DFT results

With DFT (r2SCAN), we obtain for triclinic titanium vanadium sulfide Ti5VS10 in P-1 an elastic stiffness constant C11 of 156 GPa, an elastic stiffness constant C12 of 25.3 GPa, an elastic stiffness constant C13 of 29.2 GPa, an elastic stiffness constant C22 of 93.1 GPa, an elastic stiffness constant C23 of 29.1 GPa and an elastic stiffness constant C33 of 121 GPa.